Simulation summary

With PET-OMAD-S (machine-learned potential), we obtain for CaRh<sub>2</sub>P<sub>2</sub> (space group I4/mmm, no. 139) an elastic constant C<sub>44</sub> of 81.12 GPa, a ν (Hill average) of 0.270, an aggregate compressional wave velocity V<sub>P</sub> of 6.007 km s⁻¹, a S-wave velocity of the polycrystalline material of 3.371 km s⁻¹ and a Debye temperature derived from elastic moduli of 450.4 K.

Calculations on NbZr<sub>2</sub>TiN<sub>4</sub> (space group P4/mmm, no. 123) with PET-OMat-S (machine-learned potential) yield an elastic constant C<sub>44</sub> of 94.87 GPa, a ν (Hill average) of 0.287, an aggregate compressional wave velocity V<sub>P</sub> of 7.809 km s⁻¹, a S-wave velocity of the polycrystalline material of 4.266 km s⁻¹ and a Debye temperature derived from elastic moduli of 631.2 K.